First-principles data

Calculations on MgCdTe2 in Pmn21, No. 31 with GGA-PBEsol yield a unit-cell volume of 270.5 Å³, a number of formula units Z of 2 and a volume per atom of 33.82 Å³.